{"formula": "La2PtTiS6", "sg": "Fm-3m", "xc": "MACE-MPA-0 (machine-learned potential)", "unit cell volume [Å³]": 860.3, "number of formula units Z": 4}
{"formula": "C15 TaV2", "sg": "Fd-3m", "xc": "PET-OMat-S (machine-learned potential)", "conventional cell volume [Å³]": 363.2, "number of formula units Z": 8}
{"formula": "TiGe16Si15S48", "sg": "P1", "xc": "r2SCAN+D4", "cell volume V (80 atoms) [Å³]": 1878}
{"formula": "C6H12MnO14P2", "sg": "P-1", "xc": "r2SCAN+U+rVV10", "unit-cell volume [Å³]": 323.8, "number of atoms in the cell": 35}